CaPd3In2 (#194) (for T = 300 K) was studied in r²SCAN, where its phonon frequency below which 50% of the heat is carried equals 43 cm⁻¹ and its phonon frequency below which 90% of the heat is carried equals 102 cm⁻¹.
Within r²SCAN, Cu2MnSnSe2S2 (#5) (for T = 300 K) is found to have a phonon frequency below which 50% of the heat is carried of 29 cm⁻¹ and a phonon frequency below which 90% of the heat is carried of 61 cm⁻¹.